First-principles data

| compound | symmetry | method | remark | result |
|---|---|---|---|---|
| molybdenum(VI) oxide | Cmcm, orthorhombic | r2SCAN+rVV10 | - | unit cell volume 226.1 Å³; number of atoms in the cell 16 |
| ZnGaAlS4 | I-4 | r2SCAN | - | unit cell volume (14 atoms) 292.0 Å³ |
| cubic perovskite MoPbO₃ | Pm3̄m, cubic | r2SCAN | - | unit cell volume 63.94 Å³; number of atoms in the cell 5 |
| IrMo | P4/mmm, tetragonal | optB88-vdW | - | unit cell volume (2 atoms) 30.23 Å³ |
| IrPS | Pca2₁, orthorhombic | r2SCAN | - | unit cell volume (12 atoms) 182.3 Å³ |
| TiMn₃Ba₄O₁₂ | R3̄m, rhombohedral | r2SCAN+U | - | unit cell volume (hexagonal axes, Z = 3) 772.8 Å³ |
| Ti3Mo3Ge2Si | P-62m | PBEsol | - | unit cell volume 136.0 Å³; number of formula units Z 1 |
| magnesium selenide | P4₂/mnm, tetragonal | CHGNet 0.3.0 (machine-learned potential) | doubtful: the cell's symmetry or starting geometry may have kept it from a lower structure | unit cell volume (Z = 4) 223.8 Å³ |
| Ba₇PoS₆ | R3̄, rhombohedral | r2SCAN+rVV10 | - | unit cell volume (hexagonal axes, 42 atoms) 1446 Å³ |
| Ge₂SbAuTe₅ | P3m1, trigonal | SevenNet-l3i5 (machine-learned potential) | - | unit cell volume 257.0 Å³; number of formula units Z 1; volume per atom 28.55 Å³ |
| Ho2CF2 | P-3m1 | r2SCAN | - | unit cell volume 71.40 Å³; number of atoms in the cell 5 |
| AlIn₂Sb₃ | I4̄m2, tetragonal | LDA | - | unit cell volume (Z = 2) 378.3 Å³ |
| InGaAs2 | Cm | SCAN+rVV10 | - | unit cell volume (24 atoms) 603.6 Å³ |
| TiSiC₂ | P4̄m2, tetragonal | BLYP | - | unit cell volume 48.91 Å³; number of formula units Z 1 |
| AlGa₂AsSb₂ | P3m1, trigonal | LDA | - | unit cell volume (Z = 1) 156.7 Å³; volume per atom 26.12 Å³ |
| rutile CrO2 | P42/mnm | r2SCAN | - | unit cell volume (Z = 2) 56.97 Å³ |
| In | Im-3m | PET-OMat-S (machine-learned potential) | - | unit cell volume (2 atoms) 55.31 Å³; volume per atom 27.66 Å³ |
| NaSrHgBi | F-43m | PET-MAD-S 1.6 (machine-learned potential) | - | unit cell volume 500.1 Å³; number of atoms in the cell 16 |
| half-Heusler RuZrSb | - | LDA | - | unit cell volume 242.7 Å³; number of formula units Z 4 |
| HfSnSe3 | Pnma | r2SCAN+rVV10 | - | unit cell volume (20 atoms) 536.8 Å³; volume per atom 26.84 Å³ |
| AgLi | P4/mmm, tetragonal | PBEsol | - | unit cell volume (2 atoms) 29.97 Å³; volume per atom 14.98 Å³ |
| SnPtS₄ | C2/m, monoclinic | HSE06+D3(BJ) | - | unit cell volume (12 atoms) 236.0 Å³ |
| Hg₂Cd₅STe₆ | Cm, monoclinic | r2SCAN | - | unit cell volume 945.4 Å³; number of atoms in the cell 28 |
| MoSrSe₄ | I4₁/a, tetragonal | r2SCAN+D3(BJ)-ATM | - | unit cell volume (Z = 4) 705.1 Å³ |
| Au₈NbTa₃ | Immm, orthorhombic | r2SCAN | - | unit cell volume 411.3 Å³; number of formula units Z 2; volume per atom 17.14 Å³ |
| Co₂PtAl₅ | I4/mmm, tetragonal | PET-OMat-S (machine-learned potential) | - | unit cell volume 215.0 Å³; number of formula units Z 2 |
| anatase hafnia | I4₁/amd, tetragonal | PBEsol | - | unit cell volume (Z = 4) 165.1 Å³ |
| SnPbSe₂ | R3̄m, rhombohedral | r2SCAN+rVV10 | - | unit cell volume (hexagonal axes, 12 atoms) 334.7 Å³ |
| AlCr₃CoZnSe₈ | R3m, rhombohedral | r2SCAN | not the ground state | unit cell volume (hexagonal axes, Z = 3) 873.2 Å³ |
| Si5C | P3m1 | PBE | - | unit cell volume (6 atoms) 102.2 Å³ |
| Fe₄Cr₃LuO₁₂ | C2/m, monoclinic | PBE+U | - | unit cell volume (Z = 2) 424.4 Å³ |
| Cu₄BaP₂ | C2/m, monoclinic | r2SCAN+SOC | - | unit cell volume 242.1 Å³; number of atoms in the cell 14; volume per atom 17.29 Å³ |